Calculated properties

With r2SCAN meta-GGA, we obtain for W2Ni3Si [No. 38] a net magnetization of 0.1 μ_B/atom.
With r2SCAN meta-GGA, we obtain for Ni4B3 [No. 62] a net magnetization of 0.0 μ_B/atom.
Calculations on Fe6Ga2BC [R-3m] with r2SCAN meta-GGA yield a net magnetization of 0.0 μ_B/atom.
With r2SCAN+SOC, we obtain for MnNi2 [No. 227] (remark: not the ground state) a net magnetization of 1.7 μ_B/atom.
With r2SCAN meta-GGA, we obtain for ZrTi3Mo2Fe12 [P-62m] a net magnetization of 1.4 μ_B/atom.
Calculations on NaAg2PuCl6 [No. 148] with r2SCAN+rVV10 yield a net magnetization of 0.5 μ_B/atom.
With r2SCAN meta-GGA, we obtain for Ti3PtC [R-3c] a net magnetization of 0.0 μ_B/atom.
With r2SCAN meta-GGA, we obtain for A-type scandium oxide a net magnetization of 0.0 μ_B/atom.
With r2SCAN meta-GGA, we obtain for CaB2C4 [No. 38] a net magnetization of 0.0 μ_B/atom.
Calculations on CsFeScS3 [No. 63] with r2SCAN meta-GGA yield a net magnetization of 0.0 μ_B/atom.
Calculations on RhCo2Cu2Al [No. 44] with r2SCAN+rVV10 yield a net magnetization of 0.7 μ_B/atom.
Calculations on thallium(I) arsenate [No. 173] with r2SCAN meta-GGA yield a net magnetization of 0.0 μ_B/atom.
With HSE06 hybrid DFT, we obtain for Nb2VAu9 [No. 164] a net magnetization of 0.8 μ_B/atom.
With r2SCAN meta-GGA, we obtain for SrAg2CuF6 [P21/c] a net magnetization of 0.1 μ_B/atom.
With r2SCAN meta-GGA, we obtain for BiCu3O2(SeO3)2Cl francisite a net magnetization of 0.2 μ_B/atom.
Calculations on Mn5Pt6Al [No. 65] with r2SCAN meta-GGA yield a net magnetization of 0.0 μ_B/atom.
Calculations on BaMo3(BO3)4 [C2] with r2SCAN+U yield a net magnetization of 0.0 μ_B/atom.
With revTPSS, we obtain for theta-Fe4Al13 [No. 12] a net magnetization of 0.0 μ_B/atom.
With HSE06 hybrid DFT, we obtain for Sr6La2Al4O15 [No. 5] a net magnetization of 0.0 μ_B/atom.
With r2SCAN+U, we obtain for CuAs2O6 [No. 136] a net magnetization of 0.0 μ_B/atom.
With DFT (PBEsol), we obtain for CsErS2 [No. 166] (-1.2% biaxial strain in the (0001) plane) a net magnetization of 0.8 μ_B/atom.
Calculations on SmNiSi [I41md] with r2SCAN meta-GGA yield a net magnetization of 1.8 μ_B/atom.
With GAM, we obtain for MnIr4CuCd2 [No. 123] (remark: doubtful) a net magnetization of 0.2 μ_B/atom.
Calculations on Hf3Be5Si [No. 187] with r2SCAN meta-GGA yield a net magnetization of 0.0 μ_B/atom.
With HSE06 hybrid DFT, we obtain for K2H4CoSe2O10 [No. 2] a net magnetization of 0.2 μ_B/atom.
With r2SCAN meta-GGA, we obtain for VMoP2 [No. 26] a net magnetization of 0.0 μ_B/atom.
With r2SCAN+U, we obtain for stibivanite (VSb2O5) [No. 15] a net magnetization of 0.0 μ_B/atom.
Calculations on FeIr6Al [No. 123] (spins parallel) with DFT-LDA (remark: doubtful) yield a net magnetization of 0.2 μ_B/atom.
With r2SCAN+U, we obtain for Tl4NpO5 [No. 87] a net magnetization of 0.0 μ_B/atom.
With N12, we obtain for Ni2Co7 [No. 71] a net magnetization of 1.3 μ_B/atom.
Calculations on Mn2Sn [No. 189] with r2SCAN meta-GGA yield a net magnetization of 2.2 μ_B/atom. Experiment gives Mn2Sn (P63/mmc) a saturation moment per atom of 0.9 μB.
With r2SCANh, we obtain for Al2BP3O12 [No. 176] a net magnetization of 0.0 μ_B/atom.